DFT results

Crystal, Space group, Functional, Result
Ga2GeTe, #166, PBEsol, "cell volume V (hexagonal axes, Z = 3) 257.4 Å³"
Cu2BaP4, #139, MACE-MPA-0 (machine-learned potential), unit cell volume 280.2 Å³; number of formula units Z 2; volume per atom 20.02 Å³
ordered Al0.25In0.75N, #221, PBE+D3, cell volume 96.39 Å³; number of atoms in the cell 8
MoNb2, #69, PBEsol, conventional cell volume 200.1 Å³; number of atoms in the cell 12; volume per atom 16.67 Å³
Ti4UCa3O12, #6, r²SCAN+U, unit cell volume (Z = 1) 229.0 Å³
RhSe3, #12, r²SCAN+D4, unit cell volume (16 atoms) 345.6 Å³
Fe13Co2, C2/m, r2SCAN, unit-cell volume 347.4 Å³; number of atoms in the cell 30
Cd2Pb3S3Te2, #160, PBEsol, volume of the conventional unit cell (hexagonal axes) 781.6 Å³; number of atoms in the cell 30
Sc2InGe2, P4/mbm, r2SCAN, unit-cell volume 197.5 Å³; number of atoms in the cell 10
Zn2EuBa2, #139, r2SCAN, unit cell volume 358.8 Å³; number of atoms in the cell 10; volume per atom 35.88 Å³
Ga6Ca, #123, r²SCAN+SOC, cell volume V 138.8 Å³; number of atoms in the cell 7
Ga2NiCu3Au2, #38, r²SCAN+rVV10, unit-cell volume 216.7 Å³; number of formula units Z 2
TiSnO3, R3m, r²SCAN+rVV10, unit cell volume (hexagonal axes) 186.9 Å³; number of atoms in the cell 15
WTaSi4, #123, PBEsol, conventional cell volume (Z = 1) 83.09 Å³; volume per atom 13.85 Å³
La6GeAs3P2, #12, r²SCAN+rVV10, volume of the conventional unit cell (24 atoms) 695.0 Å³; volume per atom 28.96 Å³
AcRbS2, #166, r2SCAN, "unit cell volume (hexagonal axes, Z = 3) 397.1 Å³"